First-principles data

Crystal & Symmetry & Method & Remark & Result \\
\hline
AlInMgY & Pmmm, orthorhombic & r2SCAN & - & elastic modulus c11 128 GPa; elastic modulus c12 36.3 GPa; elastic modulus c13 41.6 GPa; elastic modulus c22 119 GPa; elastic modulus c23 22.3 GPa; elastic modulus c33 120 GPa \\
RbTiP2O7 & P21/c & r²SCAN+U & - & elastic modulus c44 25.4 GPa; elastic modulus c55 31.6 GPa; elastic modulus c66 62.4 GPa; elastic modulus c15 2.1 GPa; elastic modulus c25 6.1 GPa; elastic modulus c35 -0.7 GPa \\
Ge3La2Li2 & Cmcm, orthorhombic & r2SCAN & - & elastic modulus c11 124 GPa; elastic modulus c12 30.9 GPa; elastic modulus c13 43.9 GPa; elastic modulus c22 138 GPa; elastic modulus c23 25.3 GPa; elastic modulus c33 102 GPa \\
CaGeO5Sn & C2/c, monoclinic & r2SCAN & elastically unstable & elastic modulus c11 166 GPa; elastic modulus c12 73.7 GPa; elastic modulus c13 59.4 GPa; elastic modulus c22 276 GPa; elastic modulus c23 84.0 GPa; elastic modulus c33 200 GPa \\
Rb2CuTaSe4 & Fddd & r²SCAN+rVV10 & - & elastic modulus c44 4.1 GPa; elastic modulus c55 4.7 GPa; elastic modulus c66 17.4 GPa \\
Y2TaCo2 & Immm & r2SCAN & - & elastic modulus c44 24.9 GPa; elastic modulus c55 41.7 GPa; elastic modulus c66 49.4 GPa \\
SrPd2Si2 & P4/nmm & r2SCAN & - & elastic modulus c11 169 GPa; elastic modulus c12 52.6 GPa; elastic modulus c13 80.2 GPa; elastic modulus c33 137 GPa; elastic modulus c44 56.7 GPa; elastic modulus c66 27.7 GPa \\
BiNi2Sn & Pmmn, orthorhombic & r2SCAN & - & elastic modulus c44 66.4 GPa; elastic modulus c55 40.6 GPa; elastic modulus c66 70.1 GPa \\
Sr2CaTeO6 & P21/c & r2SCAN & - & elastic modulus c11 202 GPa; elastic modulus c12 96.3 GPa; elastic modulus c13 76.3 GPa; elastic modulus c22 189 GPa; elastic modulus c23 65.2 GPa; elastic modulus c33 224 GPa \\
CuSi2Ti2 & C2/m, monoclinic & r2SCAN & - & elastic modulus c46 0.5 GPa \\
Ba2F5O8Si2Y3 & Pba2, orthorhombic & r2SCAN & - & elastic modulus c44 46.6 GPa; elastic modulus c55 43.0 GPa; elastic modulus c66 54.1 GPa \\
AgPdSr2 & P21/m, monoclinic & r2SCAN & - & elastic modulus c11 54.0 GPa; elastic modulus c12 29.8 GPa; elastic modulus c13 21.0 GPa; elastic modulus c22 58.8 GPa; elastic modulus c23 30.2 GPa; elastic modulus c33 53.9 GPa \\
Ba5P2O2 & Ima2 & r²SCAN+rVV10 & - & elastic modulus c11 64.7 GPa; elastic modulus c12 38.1 GPa; elastic modulus c13 32.0 GPa; elastic modulus c22 65.3 GPa; elastic modulus c23 34.2 GPa; elastic modulus c33 63.5 GPa \\
ZnMo2O4 & P-1 & r²SCAN+U & - & elastic modulus c45 -2.9 GPa; elastic modulus c46 -1.7 GPa; elastic modulus c56 -7.7 GPa \\
Sc2MgAu2 & P4/mbm & r2SCAN & - & elastic modulus c11 131 GPa; elastic modulus c12 81.6 GPa; elastic modulus c13 77.7 GPa; elastic modulus c33 124 GPa; elastic modulus c44 32.4 GPa; elastic modulus c66 40.1 GPa \\
BiCa2IrO6 & P21/c, monoclinic & r2SCAN & - & elastic modulus c44 49.2 GPa; elastic modulus c55 33.1 GPa; elastic modulus c66 64.1 GPa; elastic modulus c15 1.6 GPa; elastic modulus c25 20.3 GPa; elastic modulus c35 -13.2 GPa \\
BNPdSr & P4/nmm, tetragonal & r2SCAN & - & elastic modulus c11 168 GPa; elastic modulus c12 84.2 GPa; elastic modulus c13 71.6 GPa; elastic modulus c33 200 GPa; elastic modulus c44 51.5 GPa; elastic modulus c66 89.7 GPa \\
TbBi2O4I & P4/mmm & r2SCAN & - & elastic modulus c11 168 GPa; elastic modulus c12 82.7 GPa; elastic modulus c13 33.5 GPa; elastic modulus c33 83.9 GPa; elastic modulus c44 27.8 GPa; elastic modulus c66 81.1 GPa \\
AlCuMg14O16 & Pmmm, orthorhombic & r2SCAN & - & elastic modulus c11 305 GPa; elastic modulus c12 113 GPa; elastic modulus c13 100 GPa; elastic modulus c22 291 GPa; elastic modulus c23 99.5 GPa; elastic modulus c33 292 GPa \\
CN3O4Sc8 & R-3m, rhombohedral & r2SCAN & - & elastic modulus c11 392 GPa; elastic modulus c12 96.8 GPa; elastic modulus c13 99.8 GPa; elastic modulus c33 365 GPa; elastic modulus c44 140 GPa; elastic modulus c14 -0.2 GPa \\
FeGe2 & Fm-3m & r2SCAN & - & elastic modulus c11 103 GPa; elastic modulus c12 71.9 GPa; elastic modulus c44 37.0 GPa \\
Ca2MgIn2 & C2/m & r2SCAN & - & elastic modulus c11 49.1 GPa; elastic modulus c12 32.1 GPa; elastic modulus c13 21.4 GPa; elastic modulus c22 60.9 GPa; elastic modulus c23 25.3 GPa; elastic modulus c33 63.7 GPa \\
C6H4CdN4S2 & P21/m, monoclinic & r²SCAN+rVV10 & - & elastic modulus c46 3.8 GPa \\
Al2N3Y & Cmc21, orthorhombic & r2SCAN & - & elastic modulus c11 285 GPa; elastic modulus c12 142 GPa; elastic modulus c13 106 GPa; elastic modulus c22 272 GPa; elastic modulus c23 118 GPa; elastic modulus c33 297 GPa \\